K₂PaNp₂Se₆ in C2/m | r²SCAN+rVV10 | CBM effective mass 2.70 m₀
Y₂O₂ClBr in P4mm | DFT-r2SCAN | CBM effective mass 0.72 m₀
Ca4N2Se in Cmcm | DFT-r2SCAN | CBM effective mass 0.50 m₀
Sn₂PbO₆ in Cm | DFT-r2SCAN | CBM effective mass 0.23 m₀